DFT results

Ga$_2$Al$_2$Co$_2$Mn (P4mm), 1/1 superlattice | LDA | magnetic moment per atom 0.2 Bohr magnetons per atom
Ti$_4$CON$_2$ (P2/m) | r2SCAN | average Bader charge of Ti 1.79 e | average Bader charge of C -1.99 e | average Bader charge of O -1.45 e | average Bader charge of N -1.85 e